Simulation summary

ZrTeS4, neutral Te-on-Zr antisite defect in a sheet, supercell size: 36 atoms by HSE → valence band maximum below the vacuum level 6.51 eV